DFT results

| Formula | Symmetry | Theory | Remark | Result |
|---|---|---|---|---|
| AgLaO3 | R-3c | r2SCAN+rVV10 | - | unit cell volume (hexagonal axes) 399.6 Å³; number of atoms in the cell 30 |
| CaSrO2 | R-3m | r²SCAN | - | unit cell volume (hexagonal axes) 185.2 Å³; number of formula units Z 3 |
| Nb2TiC3 | C2/m | r²SCAN | - | unit cell volume 261.6 Å³; number of atoms in the cell 24 |
| CuIn3Sb2Se2 | P-4m2 | r²SCAN | - | conventional cell volume 237.5 Å³; number of formula units Z 1 |
| Ag4Pt | Im-3m | GGA-PBEsol | - | unit-cell volume 214.4 Å³; number of formula units Z 2 |
| Mn10Ge3Si3 | P-62m | r²SCAN | - | unit-cell volume 212.5 Å³; number of formula units Z 1 |
| Fe2CrV6 | P-3m1 | r²SCAN | - | cell volume (9 atoms) 113.2 Å³; volume per atom 12.58 Å³ |
| Bi3Mg2SbO12 | Cmm2 | r²SCAN | - | unit-cell volume (36 atoms) 443.9 Å³ |
| AgLiO2 | F222 | r²SCAN | - | volume of the unit cell 176.6 Å³; number of atoms in the cell 16 |
| PtOSe | P3m1 | rVV10 | - | unit-cell volume (Z = 1) 47.33 Å³ |
| Nb3Se5S | Cm | PBE+D3(BJ) | - | cell volume V (18 atoms) 370.2 Å³ |
| LuOBr | R-3m | r2SCAN+rVV10 | - | conventional cell volume (hexagonal axes) 352.8 Å³; number of atoms in the cell 18 |
| layered RhLiO2 | - | PET-OMAD-S (machine-learned potential) | - | unit cell volume (hexagonal axes) 111.8 Å³; number of formula units Z 3 |
| SrZnW2O8 | I-4 | r2SCAN-L | - | cell volume 308.2 Å³; number of formula units Z 2; volume per atom 12.84 Å³ |
| NaLiSe2 | P63/mmc | LDA | - | unit cell volume 164.4 Å³; number of formula units Z 2 |
| CsPbSnI5 | Fmmm | LDA | - | unit cell volume 2369 Å³; number of atoms in the cell 64 |
| Heusler ZrCu2Al | Fm-3m | LDA | - | volume of the unit cell (Z = 4) 228.2 Å³ |
| TaW3Ir2 | Cmmm | optPBE-vdW | - | cell volume (Z = 2) 192.8 Å³ |
| MgZn4Se5 | R3m | SevenNet-l3i5 (machine-learned potential) | - | volume of the unit cell (hexagonal axes, 30 atoms) 728.7 Å³ |
| In4SnO8 | C2/m | HSE | - | unit cell volume (26 atoms) 374.4 Å³; volume per atom 14.40 Å³ |
| Fe5Co3Ni2 | P4/mmm | EAM (force field) | doubtful: it relaxed to a cell whose proportions differ from the given one's by over 8% | volume of the unit cell (10 atoms) 114.4 Å³ |
| MoWCrC2 | R3m | PET-OMat-S (machine-learned potential) | - | conventional cell volume (hexagonal axes, 15 atoms) 164.9 Å³; volume per atom 10.99 Å³ |
| cotunnite-type TiO2 | Pnma | r²SCAN | - | unit-cell volume (Z = 4) 102.4 Å³ |
| Pd3Y2Ca | P4/mmm | r²SCAN | - | unit cell volume (6 atoms) 129.9 Å³; volume per atom 21.65 Å³ |
| Pd2NiO3 | P1 | r2SCAN+U | - | unit cell volume 278.9 Å³; number of atoms in the cell 24 |
| TaAlSi | Fdd2 | SOGGA | - | unit cell volume (24 atoms) 363.2 Å³ |
| Zr2HfC3 | I4/mmm | SevenNet-l3i5 (machine-learned potential) | - | volume of the unit cell 155.7 Å³; number of atoms in the cell 12 |
| Ni7Pd2Fe2Mn | Pmm2 | SevenNet-l3i5 (machine-learned potential) | - | volume of the unit cell (12 atoms) 143.9 Å³; volume per atom 11.99 Å³ |
| KCsGeF6 | P3m1 | LDA | doubtful: it relaxed to a cell whose proportions differ from the given one's by over 8% | unit cell volume (Z = 1) 135.4 Å³ |
| Pt2Si | Pnma | MACE-MPA-0 (machine-learned potential) | - | cell volume V (12 atoms) 180.2 Å³ |
| Ti2ReFe | Fm-3m | GGA-PBE | - | cell volume V 226.9 Å³; number of formula units Z 4; volume per atom 14.18 Å³ |
| zincblende MgTe | - | r²SCAN | - | cell volume 269.6 Å³; number of formula units Z 4 |